Calculated properties

Task: estimate the r²SCAN+D3(BJ) result for IBr3 [P-1].
Answer: cell volume V 279.7 Å³ and number of formula units Z 2